Simulation summary

We ran r2SCAN + spin-orbit coupling on p-type transport in tetragonal ZrSiTe [P4/nmm] (remark: The undoped crystal's own electrons and holes change the coefficient by 10 μV/K or more up to 10²¹ per cm³ at 300 K, up to 10²¹ at 600 K and up to 10²¹ at 900 K, and the second set's often at heavier doping and lower temperature too. Those values, of which some even have their sign reversed, hang on the overlap, and on giving electrons and holes the same relaxation time. r2SCAN can close a real gap. HSE06 gives these bands no gap) and found that its thermopower at 300 K for a doping level of 1e+20 cm⁻³ is -5 μV/K and its thermopower at 300 K for a doping level of 1e+21 cm⁻³ is -11 μV/K.
When negative charge carriers (e⁻) in monoclinic Y2O3 is calculated with r2SCAN + spin-orbit coupling, the thermopower at 300 K for a doping level of 1e+18 cm⁻³ is -522 μV/K, the thermopower at 300 K for a doping level of 1e+19 cm⁻³ is -326 μV/K, the thermopower at 300 K for a doping level of 1e+20 cm⁻³ is -149 μV/K and the thermopower at 300 K for a doping level of 1e+21 cm⁻³ is -52 μV/K.
When negative charge carriers (e⁻) in monoclinic Ca2SnO2S2 [C2/m] is calculated with r2SCAN + spin-orbit coupling, the thermopower at 300 K for a doping level of 1e+18 cm⁻³ is -634 μV/K, the thermopower at 300 K for a doping level of 1e+19 cm⁻³ is -436 μV/K, the thermopower at 300 K for a doping level of 1e+20 cm⁻³ is -243 μV/K and the thermopower at 300 K for a doping level of 1e+21 cm⁻³ is -74 μV/K.
When p-type transport in rhombohedral Ag3Bi3TiS8 [R-3m] is calculated with HSE06 + spin-orbit coupling, the thermopower at 300 K for a doping level of 1e+18 cm⁻³ is 442 μV/K, the thermopower at 300 K for a doping level of 1e+19 cm⁻³ is 250 μV/K, the thermopower at 300 K for a doping level of 1e+20 cm⁻³ is 102 μV/K and the thermopower at 300 K for a doping level of 1e+21 cm⁻³ is 25 μV/K.
We ran HSE06 + spin-orbit coupling on negative charge carriers (e⁻) in tetragonal MgGaAlS4 [I-4] and found that its thermopower at 300 K for a doping level of 1e+18 cm⁻³ is -344 μV/K, its thermopower at 300 K for a doping level of 1e+19 cm⁻³ is -161 μV/K, its thermopower at 300 K for a doping level of 1e+20 cm⁻³ is -49 μV/K and its thermopower at 300 K for a doping level of 1e+21 cm⁻³ is -50 μV/K.
When negative charge carriers (e⁻) in orthorhombic Sr3Hf2O7 [Ccce] is calculated with r2SCAN + spin-orbit coupling, the thermopower at 300 K for a doping level of 1e+18 cm⁻³ is -544 μV/K, the thermopower at 300 K for a doping level of 1e+19 cm⁻³ is -348 μV/K, the thermopower at 300 K for a doping level of 1e+20 cm⁻³ is -172 μV/K and the thermopower at 300 K for a doping level of 1e+21 cm⁻³ is -58 μV/K.
We ran HSE06 + spin-orbit coupling on negative charge carriers (e⁻) in rhombohedral Cd4ZnSe5 [R3m] and found that its thermopower at 300 K for a doping level of 1e+18 cm⁻³ is -223 μV/K and its thermopower at 300 K for a doping level of 1e+19 cm⁻³ is -76 μV/K.
When p-type transport in chalcopyrite LiGaTe2 is calculated with r2SCAN + spin-orbit coupling, the thermopower at 300 K for a doping level of 1e+18 cm⁻³ is 405 μV/K, the thermopower at 300 K for a doping level of 1e+19 cm⁻³ is 223 μV/K, the thermopower at 300 K for a doping level of 1e+20 cm⁻³ is 110 μV/K and the thermopower at 300 K for a doping level of 1e+21 cm⁻³ is 41 μV/K.